Simulation summary

rhombohedral Cr₃FeZn₂O₈ (space group R3̄m, no. 166) by r2SCAN+U → vib. free energy (50 K) 72 meV per atom, vib. free energy (100 K) 72 meV per atom, vib. free energy (200 K) 65 meV per atom, vib. free energy (298 K) 52 meV per atom, vib. free energy (600 K) -23 meV per atom, vib. free energy (1000 K) -177 meV per atom
cadmium tin arsenide (100) [I4̄2d] deposited on strontium sulfide (100) [Fm3̄m] by r2SCAN+rVV10 with HSE06 band edges → valence band offset of CdSnAs₂ with respect to SrS 0.377 eV, conduction band offset of CdSnAs₂ with respect to SrS -2.85 eV
PtIn6Ge2O9 (space group Fm-3m), Ge vacancy by r2SCAN with HSE06 band edges (remark: further charges may be stable) → number of unpaired electrons per defect of charge +2 0.00, number of unpaired electrons per defect of charge 0 0.00, number of unpaired electrons per defect of charge -3 1, number of unpaired electrons per defect of charge -4 0.00
tetragonal Ga₂Ag₂Y (space group I4/mmm, no. 139) by r²SCAN → shear modulus 30.9 GPa, tensile modulus 83.1 GPa, Poisson's coefficient ν 0.35, theoretical density 7.54 g cm⁻³, bulk modulus under hydrostatic loading 90.6 GPa, Ranganathan–Ostoja-Starzewski anisotropy index 0.29
triclinic Rb₂Sb₂Se₃S (space group P1, no. 1), point defect V_{Sb}, 1a site (0.73, 0.26, 0.47), most favorable growth conditions for the defect by r2SCAN+rVV10 with HSE06 band edges → ΔEf(q = +1) with the Fermi energy at the VBM 0.25 eV, ΔEf(q = -1) with the Fermi energy at the VBM 2.28 eV, ΔEf(q = -3) with the Fermi energy at the VBM 4.62 eV
rhombohedral NiV₃Ta₂ (space group R3̄m, no. 166) by LDA → density of states N(E) averaged over approximately EF ± 0.2 eV 1.156 states/eV per atom
orthorhombic RhLiF₄ (space group Cmmm, no. 65), ε = +2.4% along [010], all other strain components zero by Hartree-Fock+SOC → wavenumber of the lowest-lying optical phonon at the Brillouin zone centre (negative if imaginary) 84.98 cm⁻¹
trigonal AgAsTeO₆ (space group P3̄1c, no. 163), for T = 300 K by r²SCAN → lattice thermal conductivity along the a axis within a single 100 nm grain 5.4 W/m·K, lattice contribution to the thermal conductivity along b within one grain of size 100 nm 5.4 W/m·K, phonon thermal conductivity in the c direction inside one 100 nm grain 0.86 W/m·K
orthorhombic FeLi₂SiO₄ (space group Pmn2₁, no. 31) by r2SCAN+U → theoretical Eg^dir 3.08 eV
monoclinic Zn₃Cr₄Ta₂N₃ (space group C2/c, no. 15) by r²SCAN → average QTAIM charge of Ta 1.25 e, average QTAIM charge of Cr 0.94 e, average QTAIM charge of Zn -0.45 e, average QTAIM charge of N -1.64 e
CrO(PO4) (space group Pnma) by r2SCAN+U → rms vibrational amplitude of chromium along a single axis at T = 0 K 0.040 Å, rms vibrational amplitude of phosphorus along a single axis at T = 0 K 0.040 Å, rms vibrational amplitude of oxygen along a single axis at T = 0 K 0.062 Å
CuMgAs2O7 (space group P21/c) by r2SCAN+U → average Bader volume of Cu 10.3 Å^3, average Bader volume of Mg 4.9 Å^3, average Bader volume of As 7.4 Å^3, average Bader volume of O 14.5 Å^3
NaCuF4 (space group Cmc21) by r²SCAN → ΔE to next VB (same spin) 0.00 eV
tetragonal CdCuAgSiS₄ (space group I4̄, no. 82), point defect Sb_{S}, 1/16 substitution by DD-r2SCANH (remark: doubtful) → theoretical largest Eg near the Fermi energy 0.809 eV, net spin magnetic moment per cell 0.000 μ_B, max. atomic spin moment ms 0.000 μ_B
GaSe on PbI2 by r2SCAN+rVV10 with HSE06 band edges (remark: this method failed a lab check: barrier for holes) → valence band offset of PbI₂ with respect to GaSe -0.456 eV
strontium hafnate (010) [Pnma]/SRO(010) [Pnma] interface by r2SCAN+rVV10 (remark: an idealized interface; this method failed its lab check) → relaxed-ion inverse interface capacitance 0.6 m²/F, static EOT adder with relaxed ions 0.2 Å
monoclinic Cd₂Tl₂TeO₆ (space group C2/m, no. 12) by r²SCAN → C11 161 GPa, C12 80.3 GPa, C13 35.8 GPa, C22 149 GPa, C23 36.3 GPa, C33 105 GPa
rhombohedral SnTlAs₂ (space group R3̄m, no. 166) by r²SCAN → shear modulus 31 GPa, tensile modulus 78 GPa
I41/amd Sn(100) on P21/m MoTe2(001), fit 2 by r2SCAN+rVV10 → separation work 0.479 J/m², minimum distance across the interface d_min 3.17 Å, contact potential difference (CPD) -0.719 eV
Sr2InSbO6 (space group P21/c), at 300 K by r²SCAN → lattice thermal conductivity along the a axis within a single 100 nm grain 2.8 W/m·K, lattice contribution to the thermal conductivity along b within one grain of size 100 nm 2.9 W/m·K, phonon thermal conductivity in the c direction inside one 100 nm grain 2.9 W/m·K
CsLiMnTe2 (space group I-4m2) by r2SCAN with spin–orbit coupling → anisotropy constant K 0.15 MJ/m³, magnetocrystalline energy 0.15 meV per magnetic atom
zircon-type ZrSiO₄, (310) surface plane by r²SCAN → surface formation energy 1.30 J/m²
orthorhombic NaGeB₃ (space group Pnnm, no. 58) by r²SCAN → E_f -0.09 eV atom⁻¹
monoclinic Sr₂SeO₄F₂ (space group C2/c, no. 15), electrons as charge carriers by HSE06 with spin–orbit coupling → peak thermoelectric power factor per relaxation time at 300 K 3.1 ×10¹⁰ W/(m K² s), peak thermoelectric power factor per relaxation time at 600 K 8.4 ×10¹⁰ W/(m K² s), peak thermoelectric power factor per relaxation time at 900 K 15 ×10¹⁰ W/(m K² s)
cubic ZnPd₂Ti (space group Fm3̄m, no. 225) by r²SCAN → real part ε1 of the complex permittivity for 633 nm light -0.29, dielectric loss factor ε″ at 633 nm wavelength 19
orthorhombic FeBa₂TlO₅ (space group Cmc2₁, no. 36) by r2SCAN+U → theoretical density 6.93 g cm⁻³, energy above the convex hull of competing phases 49 meV per atom
monoclinic PdRhCa₄ (space group C2/c, no. 15) by r²SCAN → C46 2.5 GPa
triclinic C₂₄H₃₀O₁₈P₆Tb₂ (space group P1̄, no. 2) by r2SCAN+rVV10 → average Bader volume of Tb 14.3 Å^3, average Bader volume of H 5.5 Å^3, average Bader volume of C 10.6 Å^3, average Bader volume of P 3.5 Å^3, average Bader volume of O 18.1 Å^3
nickel(100) [Fm3̄m]/germanium(100) [Fd3̄m] by r2SCAN+rVV10 with HSE06 band edges (remark: this method failed a lab check: a barrier's change between two metals on one substrate) → electron barrier height 0.66 eV, hole barrier height 0.01 eV [lab value: Ni on Ge: Schottky barrier for electrons 0.49 eV (300 K, n-type; average where reported values spread)]
orthorhombic Na₂NHSO₃ (space group Pccn, no. 56) by r²SCAN → O 2p electron count per atom (filled states) 5.0, band center ε_2p − E_VBM of occupied O states -3.28 eV
Cs7Fe4F15 (space group P21/c) by r2SCAN+U → electron effective mass along a direction 10° from [001] 0.49 m0, electron effective mass along the b axis 0.53 m0, electron effective mass at 10° from the normal to the bc plane 0.57 m0
orthorhombic GaPd₃Sr₄ (space group Pmm2, no. 25) by r²SCAN → Pd 4d electron count per atom (filled states) 9.7, EF-referenced center of mass of the occupied Pd 4d partial DOS -2.65 eV, Ga 4s electron count per atom (filled states) 1.6, EF-referenced center of mass of the occupied Ga 4s partial DOS -6.13 eV, Ga 4p electron count per atom (filled states) 2.8, EF-referenced center of mass of the occupied Ga 4p partial DOS -1.70 eV